Simulation summary

With r2SCAN+D3(BJ), we obtain for monoclinic Hf₃ZrSe₈ (space group P2/m, monoclinic) a conventional cell volume of 302.4 Å³, a number of formula units Z of 1 and a volume per atom of 25.20 Å³. With hybrid DFT (HSE06), we obtain for monoclinic Cu₂HgSiTe₃Se (space group Cm, monoclinic) a conventional cell volume of 429.1 Å³ and a number of formula units Z of 2. With DFT (LDA), we obtain for hexagonal K₂SeO (space group P6₃mc, hexagonal) a conventional cell volume (8 atoms) of 178.8 Å³. With DFT (LDA), we obtain for CsLi2Bi (space group Pmmn) a conventional cell volume (8 atoms) of 247.3 Å³. With DFT (r2SCAN), we obtain for rhombohedral Ga₂Al₃N₃P₂ (space group R3m, rhombohedral) a conventional cell volume (hexagonal axes) of 425.9 Å³ and a number of atoms in the cell of 30. With DFT (r2SCAN), we obtain for trigonal ZnIn₂Se₃ (space group P3m1, trigonal) a conventional cell volume (Z = 1) of 170.3 Å³. With r2SCAN+D3(BJ), we obtain for C50H60N4S2 (space group P-1) a conventional cell volume (Z = 1) of 1047 Å³ and a volume per atom of 9.028 Å³. Calculations on monoclinic Nb₂PdSe₄ (space group C2/m, monoclinic) with HISS yield a conventional cell volume of 279.0 Å³ and a number of atoms in the cell of 14.